At the DFT-r2SCAN level, orthorhombic InAu2Mg (Pmmn) shows a L* of 92, an a* coordinate in CIELAB color space of -1, a yellowness (b*) of 1 and a chroma (C*_ab) of 1.
At the HISS level, a (010)-oriented surface of monoclinic Zn3Be2SSe4 (Cm) (7.6 Å thin film) shows a calculated min. direct gap of 4.041 eV.
At the DFT-r2SCAN level, rhombohedral Zn2AgFe (R-3m) shows a mean Bader atomic volume of iron of 13.3 Å^3, a mean Bader atomic volume of silver of 16.6 Å^3 and a mean Bader atomic volume of zinc of 13.7 Å^3.
At the GFN1-xTB (tight binding) level, InGa3N4 (P-4m2) shows an atomic volume of 13.9 Å^3/atom.
At the DFT-r2SCAN level, orthorhombic Ga6Cu6Mg (Immm) shows a hyperbolic bandwidth of 0.00 eV and a ⟨ε_2^inter⟩ (800–2500 nm) of 67.
At the DFT-r2SCAN level, tetragonal triiron phosphide (Fe3P) (I-4) shows an iron 3d density of states at the Fermi energy per eV per iron atom of 0.52 and a phosphorus 3p density of states at the Fermi energy per eV per phosphorus atom of 0.18.
According to DFT-PBEsol, hexagonal Co7Ti (P-6m2) (remark: doubtful) has a K_0 of 229 GPa.
At the r²SCAN+rVV10 level, monoclinic NbRbOBr4 (C2) shows a shortest Nb–O bond length of 1.76 Å, a shortest Nb–Br bond length of 2.55 Å and a shortest Rb–Br bond length of 3.40 Å.
At the DFT-r2SCAN level, trigonal GaRbPH (P3m1) (absolute temperature 300 K) shows an ω at 50% κ_ph accumulation of 50 1/cm and an ω at 90% κ_ph accumulation of 136 1/cm.
At the DFT-r2SCAN level, orthorhombic Hf5Mg3 (Pmm2) shows a ħω_p of 2.18 eV, an rms Fermi velocity ⟨v_F²⟩^(1/2) of 2.49 ×10⁵ m/s, a figure of merit ρ_0λ of 28.8 ×10⁻¹⁶ Ω m², a lowest plasma frequency ω_p of 1.18 eV, a ħω_p (max) of 3.38 eV and a product of bulk resistivity and mean free path (ρ_0λ) along the optimal axis of 13.2 ×10⁻¹⁶ Ω m².
According to r²SCAN+U, monoclinic MoSrSiO5 (C2/c) has an absolute value of eQV_zz/h at the molybdenum nucleus of 6.88 MHz, a highest pure quadrupole resonance frequency of molybdenum of 1.83 MHz, a principal EFG component V_zz at the Si site of 0.64 ×10²¹ V/m² and a quadrupole asymmetry parameter for silicon of 0.32.
At the HSE06+SOC level, holes in monoclinic AgGaS2O8 (C2/m) (remark: The holes are so heavy that they may hop rather than move in bands, which the calculation assumes) shows a S at carrier concentration 1e+18 cm⁻³ and T = 300 K of 765 uV/K, a S at carrier concentration 1e+19 cm⁻³ and T = 300 K of 567 uV/K, a S at carrier concentration 1e+20 cm⁻³ and T = 300 K of 369 uV/K and a S at carrier concentration 1e+21 cm⁻³ and T = 300 K of 173 uV/K.
According to PBEsol+SOC, hexagonal MnMg6As2 (P-62m) (+1.5% uniaxial deformation along [0001], cell otherwise fixed) has a net magnetization of 0.40 μB/atom.
According to DFT-r2SCAN, rhombohedral Cr3Cu2AsS8 (R-3m) has a D(E) averaged from about 0.4 eV below to about 0.4 eV above E_F of 0.374 states/eV per atom, a near-E_F spin polarization of 32.16 % and a largest single-site spin moment (m_max) of 2.785 μ_B.
At the MACE-MPA-0 (machine-learned potential) level, trigonal AlIn2La3 (P-3m1) shows a lowest zone-center optical phonon frequency (negative if imaginary) of 54.27 1/cm.
At the DFT-r2SCAN level, tetragonal calcium hexafluoroarsenate (Ca(AsF6)2) (I-42d) shows a band gap pressure coefficient of 23.7 meV/GPa, a calculated ∂E_g/∂(ln V) of -0.27 eV, a calculated hydrostatic deformation potential of the lowest direct gap (dE/d ln V) of -0.35 eV and a bulk modulus −V(∂P/∂V) of 11.3 GPa.